Cd<sub>2</sub>OS (Pnma) by r2SCAN => volume of the unit cell (Z = 4) 302.9 Å³
PbGe<sub>2</sub>SSe<sub>2</sub> (Imm2) by r2SCAN => volume of the unit cell 299.7 Å³, number of formula units Z 2, volume per atom 24.98 Å³
RhScO<sub>3</sub> (R3c) by r2SCAN+rVV10 => volume of the unit cell (hexagonal axes, Z = 6) 330.0 Å³, volume per atom 11.00 Å³
W<sub>3</sub>ZrSe<sub>7</sub>Te (P3m1) by r2SCAN+D3(BJ) => volume of the unit cell 266.0 Å³, number of formula units Z 1
AgCd2InSe4 (Cm) by HSE06 => volume of the unit cell 458.8 Å³, number of atoms in the cell 16, volume per atom 28.67 Å³
W<sub>8</sub>Al<sub>15</sub>NiO<sub>48</sub> (C2) by HSE06 => volume of the unit cell 1333 Å³, number of formula units Z 2
FeHg<sub>8</sub>Cu<sub>8</sub>Ag<sub>8</sub>Ge<sub>7</sub>S<sub>32</sub> (I-4) by r2SCAN => volume of the unit cell 2737 Å³, number of formula units Z 2
GaSbO<sub>4</sub> (P3<sub>1</sub>21) by PBE => volume of the unit cell 296.2 Å³, number of atoms in the cell 18, volume per atom 16.46 Å³
MnLi<sub>2</sub>GeO<sub>4</sub> (Pc) by r2SCAN => volume of the unit cell (Z = 2) 179.2 Å³
W4CoCu (R-3m) by PBEsol => volume of the unit cell (hexagonal axes) 282.3 Å³, number of atoms in the cell 18
β-MoB<sub>2</sub> by r2SCAN => volume of the unit cell (hexagonal axes) 164.2 Å³, number of atoms in the cell 18, volume per atom 9.120 Å³
PdCs<sub>2</sub>TeO<sub>6</sub> (P-3m1) by r2SCAN => volume of the unit cell (Z = 1) 192.4 Å³
WScP<sub>2</sub> (P6<sub>3</sub>/mmc) by r2SCAN+rVV10 => volume of the unit cell (Z = 2) 130.4 Å³, volume per atom 16.30 Å³
YMnSi (P4/nmm) by rVV10 => volume of the unit cell 110.5 Å³, number of formula units Z 2
ordered K<sub>0.25</sub>Rb<sub>0.25</sub>Li<sub>0.5</sub>I (Amm2) by r2SCAN => volume of the unit cell 624.0 Å³, number of atoms in the cell 16
rock-salt AgF (Fm-3m) by HSE06 => volume of the unit cell 125.0 Å³, number of formula units Z 4
GaIn<sub>2</sub>P<sub>2</sub>As (P3m1) by PBEsol => volume of the unit cell (6 atoms) 147.2 Å³
Bi<sub>2</sub>GaLa (P2<sub>1</sub>/m) by r2SCAN+rVV10 => volume of the unit cell (Z = 2) 227.8 Å³, volume per atom 28.47 Å³
MgSr<sub>2</sub>F<sub>6</sub> (I4/mmm) by r2SCAN => volume of the unit cell (Z = 2) 238.9 Å³
LiI (P6<sub>3</sub>/mmc) by r2SCAN+rVV10 => volume of the unit cell 213.0 Å³, number of formula units Z 4
As<sub>2</sub>WTe<sub>3</sub> (P-3m1) by r2SCAN+rVV10 => volume of the unit cell 296.7 Å³, number of atoms in the cell 12
Ni<sub>2</sub>RhNb (P4/mmm) by r2SCAN => volume of the unit cell 51.63 Å³, number of formula units Z 1
ZnCu<sub>2</sub>Sc<sub>3</sub> (P4/mmm) by r2SCAN => volume of the unit cell 104.7 Å³, number of formula units Z 1
RbB2F7 (P2/c) by r2SCAN+rVV10 => volume of the unit cell (20 atoms) 302.6 Å³